Calculations on P3 Sc4 (I-43d) with DFT-r2SCAN yield a volume of the unit cell (28 atoms) of 498.7 Å³.